DFT results

Sr2Rh2Zn (Immm)
functional: DFT-r2SCAN
shear modulus G: 26.3 GPa
Young's modulus of elasticity: 69.8 GPa
Poisson ratio (ν): 0.33
mass density: 6.61 g cm⁻³
bulk modulus (K): 66.2 GPa
universal anisotropy index A^U: 0.74

Ti4IrIn (C2/m)
functional: DFT-r2SCAN
shear modulus G: 70.1 GPa
Young's modulus of elasticity: 181 GPa
Poisson ratio (ν): 0.29
mass density: 8.23 g cm⁻³
bulk modulus (K): 146 GPa
universal anisotropy index A^U: 1.5

Co2Hf2Ni5 (C2/m)
functional: DFT-r2SCAN
shear modulus G: 80.3 GPa
Young's modulus of elasticity: 212 GPa
Poisson ratio (ν): 0.32
mass density: 11.3 g cm⁻³
bulk modulus (K): 197 GPa
universal anisotropy index A^U: 0.75

Ta5Co (C2/m)
functional: DFT-r2SCAN
shear modulus G: 76 GPa
Young's modulus of elasticity: 203 GPa

IrZn (C2/m)
functional: DFT-r2SCAN
shear modulus G: 85.1 GPa
Young's modulus of elasticity: 225 GPa
Poisson ratio (ν): 0.33
mass density: 15.4 g cm⁻³
bulk modulus (K): 215 GPa
universal anisotropy index A^U: 0.33

HfBeB (P-6m2)
functional: r2SCAN+rVV10
shear modulus G: 179 GPa
Young's modulus of elasticity: 408 GPa

NbNiP (Pnma)
functional: DFT-r2SCAN
shear modulus G: 105 GPa
Young's modulus of elasticity: 274 GPa

Ba2O18Ru7 (P-1)
functional: DFT-r2SCAN
shear modulus G: 71 GPa
Young's modulus of elasticity: 180 GPa

RhRuY2Zn (Imm2)
functional: DFT-r2SCAN
shear modulus G: 34.6 GPa
Young's modulus of elasticity: 94.0 GPa
Poisson ratio (ν): 0.36
mass density: 7.53 g cm⁻³
bulk modulus (K): 111 GPa
universal anisotropy index A^U: 0.81

BaZnF4 (barium zinc fluoride) (Cmc21)
functional: DFT-r2SCAN
shear modulus G: 27.4 GPa
Young's modulus of elasticity: 71.5 GPa
Poisson ratio (ν): 0.31
mass density: 5.21 g cm⁻³
bulk modulus (K): 57.7 GPa
universal anisotropy index A^U: 0.75

Ni3B (P21/m)
functional: DFT-r2SCAN
shear modulus G: 68.2 GPa
Young's modulus of elasticity: 186 GPa
Poisson ratio (ν): 0.37
mass density: 8.33 g cm⁻³
bulk modulus (K): 232 GPa
universal anisotropy index A^U: 1.4
observed: Ni3B (Pnma): density 8.19 g/cm³ (X-ray)

CoMn3 (Immm)
functional: DFT-r2SCAN
shear modulus G: 69.0 GPa
Young's modulus of elasticity: 172 GPa
Poisson ratio (ν): 0.25
mass density: 7.18 g cm⁻³
bulk modulus (K): 113 GPa
universal anisotropy index A^U: 2.3

AlAuCuMg (F-43m)
functional: DFT-r2SCAN
shear modulus G: 36.1 GPa
Young's modulus of elasticity: 97.7 GPa
Poisson ratio (ν): 0.36
mass density: 8.49 g cm⁻³
bulk modulus (K): 113 GPa
universal anisotropy index A^U: 4.7

As7Mn6Ni16 (Fm-3m)
functional: DFT-r2SCAN
shear modulus G: 74.9 GPa
Young's modulus of elasticity: 196 GPa
Poisson ratio (ν): 0.31
mass density: 8.33 g cm⁻³
bulk modulus (K): 172 GPa
universal anisotropy index A^U: 0.01

Rh7As5Se11 (R3)
functional: DFT-r2SCAN
shear modulus G: 76 GPa
Young's modulus of elasticity: 187 GPa

Ga2Yb (P63/mmc)
functional: DFT-r2SCAN
shear modulus G: 50.6 GPa
Young's modulus of elasticity: 120 GPa
Poisson ratio (ν): 0.19
mass density: 8.61 g cm⁻³
bulk modulus (K): 62.7 GPa
universal anisotropy index A^U: 0.58